r²SCAN+rVV10 run on NaCuZrS3 (space group #63) finished: total spin moment = 0.00 μB/formula unit
HSE06+D3 run on TlBi7O8Cl8 (space group #99) finished: total spin moment = 0.00 μB/formula unit
r2SCAN run on (B4P5H20)(BF4) (space group #1) finished: total spin moment = 0.00 μB/formula unit
r2SCAN run on Tl2Ti2O7 (space group #96) finished: total spin moment = 0.00 μB/formula unit
r2SCAN run on CuMnGaS3 (space group #8) finished: total spin moment = 0.00 μB/formula unit
r²SCAN+U run on Na4MnOF4 (space group P3m1) finished: total spin moment = 0.00 μB/formula unit
PBE run on Zr3BeB5 (space group #189) finished: total spin moment = 0.00 μB/formula unit
r²SCANh run on MgZnSi2As4 (space group #82) finished: total spin moment = 0.00 μB/formula unit